DFT results

[HSE] monoclinic Cu6Tl2Se3S (Cm) (remark: doubtful: the cell and its end members may not have kept one structure): enthalpy of mixing ΔH_mix from the C2/m end members TlCu3Se2 and TlCu3S2 = 6.340 meV per atom